Computed values

crystal	space group	system	functional	remark	E_form [eV atom⁻¹]	measured
cubic AgNi4Pd	F-43m, cubic	-	RPA@r2SCAN	doubtful: a missing or small moment may come from starting with too little spin, or none	0.10	-
GaInAsBi	P3m1	-	GGA-PBEsol	-	-0.05	-
nickeline (NiAs)	P6_3/mmc, hexagonal	spin-paired calculation	r2SCAN+rVV10	-	-0.31	NiAs (P63/mmc): formation enthalpy -73.3 kJ/mol (298.15 K)
orthorhombic SnTl2S3	Pnma, orthorhombic	-	r2SCAN+rVV10	-	-0.52	-
tetragonal ReLi3H8	I-42m, tetragonal	-	r²SCAN	-	-0.32	-
orthorhombic Mn3K2Po4	Ibam, orthorhombic	-	r2SCAN+rVV10	-	-0.65	-
tetragonal InTi2ScC	P4/mmm, tetragonal	-	SCAN	doubtful: it includes the strain energy of another functional's geometry	-0.72	-
orthorhombic Hg2ZnPb3Te6	Cmmm, orthorhombic	-	MACE-MPA-0 (machine-learned potential)	-	-0.23	-